First-principles data

- monoclinic NaAgNi2V2O8 (P2_1/m), (10-1) slab: the study of adsorption in HSE06 (starting from r²SCAN+rVV10's structures) energy of adsorption of CO from the Heyd–Scuseria–Ernzerhof (HSE06) functional -0.66 eV
- monoclinic CsC2AsH6Se2 (C2/c), (110) slab: the study of adsorption in HSE06 (starting from r²SCAN's structures) energy of adsorption of CO from the Heyd–Scuseria–Ernzerhof (HSE06) functional -0.05 eV